- Li2PuTiF8 (I-4, #82): r2SCAN+U calculated band gap 1.58 eV